[rev-vdW-DF2] Sn2GeSi9 (space group P3m1): lowest optical phonon at the zone centre (negative if imaginary) = 37.89 cm⁻¹
[r2SCAN+rVV10] VRhBi (space group F-43m): volume = 20 Å³/atom
[r2SCAN+rVV10 with HSE06 band edges] D03 LaMg3(111) deposited on fluorite-type RaF2(111) (remark: this method failed a lab check: a barrier's change between two metals on one substrate): electron barrier = 1.48 eV, hole barrier = 6.32 eV
[r2SCAN+rVV10] BaPaS3 (space group Pnma): sizes of spin moments (with spin-orbit coupling, Pa) = 0.85 μB
[r²SCAN] ZrCoZn (space group Cmcm) (remark: the magnetic order is undecided): largest atomic moment = 0.47 μB, magnetisation = 0.00 T, size of the spin polarisation at Fermi level = 0.00 %, lead of parallel spins over the best other order = -1 meV per magnetic atom
[r²SCAN] Sc2SnN (space group P63/mmc): phonon-limited resistivity at 300 K = 17 μΩ cm
[HSE06] GaAl3BAs5 (space group R3m), under biaxial strain of -1.5% in the (0001) plane: strain normal to the (0001) plane = 0.689 %
[r²SCAN] MgPt8 (space group I4/mmm), (211) surface: work function = 5.0 eV
[r²SCAN] AgSeO4 (space group C2/c), 300 K: lattice thermal conductivity (a) = 3.8 W/(m K), lattice thermal conductivity (b) = 1.1 W/(m K), lattice thermal conductivity (c) = 3.7 W/(m K)
[r²SCAN] CdHgZn2S4 (space group I-4): mean electron mass = 0.15 m_e
[r2SCAN+rVV10] SrGeAs2 (space group I-42d): energy above hull = 75 meV/atom, cohesive energy = 3.70 eV/atom, density = 4.89 g/cm³
[r2SCAN+SOC] K2Pd(OH)6 (space group R-3): r2SCAN gap with the coupling = 2.30 eV
[r2SCAN+rVV10] VP2O4Cl7 (space group P-1): mean Bader charge (V) = 2.21 e, mean Bader charge (P) = 3.38 e, mean Bader charge (O) = -1.25 e, mean Bader charge (Cl) = -0.56 e
[r²SCAN] Ba2CuTaS5 (space group Cmc21): states at the Fermi level per eV per atom of its element (Ba 5d) = 0.017, states at the Fermi level per eV per atom of its element (Cu 3d) = 0.18, states at the Fermi level per eV per atom of its element (Ta 5d) = 0.24, states at the Fermi level per eV per atom of its element (S 3p) = 0.083
[MACE-MPA-0 (machine-learned potential)] B3AlPSb3 (space group R3m): lowest optical phonon at the zone centre (negative if imaginary) = 52.62 cm⁻¹
[HSE06] amorphous Si0.49La0.29Sc0.22O1.45N0.2 (remark: a learned potential made the glass): calculated gap with tail states = 4.930 eV